Computed values

## AlCu2InTe4 [I-4, no. 82]
r2SCAN+rVV10 results
root mean square atomic displacement (Te, ∥ c, 298 K): 0.106 angstrom
u_rms,⊥c(Te, 298 K): 0.105 angstrom

## NaOH·H2O [Pbca, no. 61]
r2SCAN+rVV10 results
rms displacement of Na along the a axis at 298 K: 0.131 angstrom
rms displacement of Na along the b axis at 298 K: 0.149 angstrom
root mean square atomic displacement (Na, ∥ c, 298 K): 0.127 angstrom
rms displacement of O along the a axis at 298 K: 0.136 angstrom
rms displacement of O along the b axis at 298 K: 0.157 angstrom
root mean square atomic displacement (O, ∥ c, 298 K): 0.129 angstrom